{"formula": "lithium manganese sulfide (Li2MnS3)", "sg": "C2/m", "xc": "PBE", "density ρ [g/cm³]": 2.87, "E_hull (compound itself excluded from the hull) [meV/atom]": 16, "cohesive energy (E_coh) [eV atom⁻¹]": 3.67}
{"formula": "cesium manganese antimonide (CsMnSb)", "sg": "P4/nmm", "xc": "r2SCAN", "density ρ [g/cm³]": 4.98, "E_hull (compound itself excluded from the hull) [meV/atom]": -113, "cohesive energy (E_coh) [eV atom⁻¹]": 2.69}